{"formula": "Ba3WO6", "sg": "I4/m", "xc": "r2SCAN+U", "calculated min. direct gap [eV]": 3.25}
{"formula": "orthorhombic ZrNbSb", "sg": "Pnma", "xc": "r2SCAN", "mean atomic volume [Å^3/atom]": 21.0}
{"formula": "BaMg₂As₂(0001) [P3̄m1]/La₂Zr₂O₇(110) [Fd3̄m] interface", "xc": "r2SCAN+rVV10", "W_sep [J m-2]": 0.876, "shortest distance across the interface [Å]": 1.99, "potential step due to the interface dipole [eV]": 0.821}
{"formula": "cubic HgMn₂Te₄", "sg": "Fd3̄m", "xc": "r2SCAN, for the best-conducting or the mean polarisation", "remark": "above a zero of ε1 at 1.42 eV that is too damped to count", "lowest plasmon energy (best-conducting or mean polarization) [eV]": 15.14}